Compound  Symmetry  System  Method  Remark  Result
orthorhombic cesium potassium platinum oxide (Cs2KPtO2)  Pnnm  -  r2SCAN+rVV10 shifted to the HSE06 gap  -  calculated onset above band gap 0.04 eV; onset of direct absorption at 10 per μm 1.47 eV; direct absorption at 589 nm 0.00 per μm; efficiency of an ideal solar cell 0.5 μm thick by direct absorption 13.2 %
LiAsF6  R-3  interstitial As, in the growth that favours it most  r2SCAN with HSE06 band edges  further charges may be stable  formation energy with Fermi level in mid gap 1.53 eV
rhombohedral lithium cadmium nitride (Li4CdN2)  R-3m  -  r2SCAN meta-GGA  -  density 3.642 g/cm³; mean distance to the nearest neighbour 2.044 Å; lattice constant a 3.595 Å; lattice constant c 20.55 Å; mean distance from the Cd site to its 2 nearest neighbours 2.082 Å
orthorhombic intermetallic Zr6FePt2  Amm2  -  r2SCAN meta-GGA  -  elastic constant (C44) 30.8 GPa; elastic constant (C55) 31.2 GPa; elastic constant (C66) 36.0 GPa
InGa7N8  Cm  In vacancy  r2SCAN with HSE06 band edges  -  transition level above valence band (0/-1) 1.57 eV; transition level below conduction band (0/-1) 1.12 eV; transition level above valence band (-2/-3) 2.52 eV; transition level below conduction band (-2/-3) 0.17 eV
BeSeO3·H2O  P212121  N on O's site, site 4a at 0.09 0.09 0.08  HSE06 hybrid DFT  -  transition level above valence band (+1/0) 0.25 eV; transition level below conduction band (+1/0) 6.33 eV; transition level above valence band (0/-1) 2.32 eV; transition level below conduction band (0/-1) 4.26 eV
tetragonal intermetallic TiPd4  I4/m  -  EAM (force field)  -  bulk modulus 151 GPa
Li6WN4  P42/nmc  at 600 K  r2SCAN meta-GGA  -  lattice thermal conductivity (a) 4.4 W/(m K); lattice thermal conductivity (b) 4.4 W/(m K); lattice thermal conductivity (c) 4.5 W/(m K)
tetragonal strontium zirconate  I4/mcm  point defect O(i), in the growth limit that most favours this defect  r2SCAN with HSE06 band edges  further charges may be stable; The perfect crystal gains by a distortion that a defect or a carrier set off in another calculation, so it is probably unstable at 0 K, and these numbers are for the undistorted form  formation energy with Fermi level at valence band top (charge +1) 1.70 eV; formation energy with Fermi level at valence band top (charge 0) 1.77 eV; formation energy with Fermi level at valence band top (charge -1) 4.21 eV; formation energy with Fermi level at valence band top (charge -2) 6.53 eV
aluminate sodalite Ca4Al6O12Te  -  -  r2SCAN meta-GGA  -  formation energy -3.22 eV/atom
trigonal aluminum rhodium oxide (Al2Rh4O9)  P-3c1  (01-12) slab  r2SCAN meta-GGA  -  surface energy 1.67 J/m2
PbGeSi  P-3m1  +2.4% biaxial strain in the (0001) plane  r2SCAN meta-GGA  -  density of states within about 0.2 eV of the Fermi level 0.474 states/eV per atom; mean in-plane stress, positive in tension 1.694 GPa